{"formula": "Pt2MnSr2", "sg": "Immm, no. 71", "xc": "DFT-r2SCAN", "E_hull [meV per atom]": 15, "energy of cohesion [eV per atom]": 4.38, "DOS at E_F [per eV per atom]": 0.47, "bare electronic specific heat coefficient γ [mJ/(mol K²)]": 5.60, "density [g/cm³]": 8.59, "formation enthalpy with spin-orbit coupling [eV per atom]": -0.712}
{"formula": "Zr4In3", "sg": "P6/mmm", "xc": "DFT-r2SCAN", "E_hull [meV per atom]": 15, "energy of cohesion [eV per atom]": 4.66, "DOS at E_F [per eV per atom]": 0.35, "bare electronic specific heat coefficient γ [mJ/(mol K²)]": 5.81, "density [g/cm³]": 7.59}
{"formula": "W3Nb2", "sg": "R-3m, no. 166", "xc": "PBEsol+DMFT", "electronic specific heat coefficient [mJ/(mol K²)]": 5.945}
{"formula": "LaFeNi2", "sg": "R-3m", "xc": "DFT-r2SCAN", "E_hull [meV per atom]": 35, "energy of cohesion [eV per atom]": 4.65, "DOS at E_F [per eV per atom]": 0.70, "bare electronic specific heat coefficient γ [mJ/(mol K²)]": 6.64, "density [g/cm³]": 7.26}